Crystal  System  Theory  Exfoliation energy from HSE06 with the Tkatchenko–Scheffler correction [meV Å⁻²]
pyrochroite Mn(OH)2  scheme: MBD-FI, parts: layers  HSE06+TS (on r2SCAN+U+rVV10's structures)  46.7